Computed values

We ran r2SCAN on EuReO₄ (Cmcm) and found that its states at the Fermi level is 0.82 per eV per atom.

We ran r²SCAN+rVV10 on TaNi₂Te₂ (Pnma) and found that its states at the Fermi level is 0.46 per eV per atom.

We ran r2SCAN on BaScPd2 (P4/mmm) and found that its states at the Fermi level is 0.46 per eV per atom.

We ran r2SCAN on Ca3Pd2As3 (Cmcm) and found that its states at the Fermi level is 0.29 per eV per atom.

When BaPtSn₂Ge (I4mm) is calculated with r2SCAN, the states at the Fermi level is 0.29 per eV per atom.

When Zr₂Ni₃Sn₂ (R3m) is calculated with r2SCAN, the states at the Fermi level is 0.42 per eV per atom.

We ran r²SCAN+rVV10 on AuF5 (C2/c) and found that its states at the Fermi level is 0.47 per eV per atom.

We ran r2SCAN on YCrMnSi2 (I-4m2) and found that its states at the Fermi level is 0.34 per eV per atom.

When Sc₂GaSi₂ (P4/mbm) is calculated with r2SCAN, the states at the Fermi level is 0.29 per eV per atom.

When Sc₆Pd₇Al₁₆ (Fm-3m) is calculated with r2SCAN, the states at the Fermi level is 0.49 per eV per atom.

When Li₂ZrP₂ (P-3m1) is calculated with r2SCAN, the states at the Fermi level is 0.032 per eV per atom.

We ran r2SCAN on Y₂NiAs (Amm2) and found that its states at the Fermi level is 0.53 per eV per atom.